tetragonal ScTiCN [P4/mmm]
functional: DFT (r2SCAN)
total magnetic moment per atom: 0.00 Bohr magnetons per atom

FeRuPtAl [F-43m]
functional: DFT (r2SCAN)
total magnetic moment per atom: 1.14 Bohr magnetons per atom

orthorhombic KU$_2$Se$_6$ [Pnma]
functional: r²SCAN+rVV10
remark: the magnetic order is undecided
total magnetic moment per atom: 0.00 Bohr magnetons per atom

Ag2Sb2MnSe6 [C2/c]
functional: hybrid DFT (HSE06)
total magnetic moment per atom: 0.38 Bohr magnetons per atom

orthorhombic WAlAs [Fdd2]
functional: HSEsol
total magnetic moment per atom: 0.00 Bohr magnetons per atom

tetragonal Mg$_3$BeS$_4$ [I-42m]
functional: DFT (r2SCAN)
total magnetic moment per atom: 0.00 Bohr magnetons per atom

orthorhombic Tl$_2$TeS [Fmmm]
functional: DFT (r2SCAN)
total magnetic moment per atom: 0.00 Bohr magnetons per atom

tetragonal Ce$_3$Si$_2$ [P4/mbm]
functional: DFT (r2SCAN)
remark: the magnetic order is undecided
total magnetic moment per atom: 0.88 Bohr magnetons per atom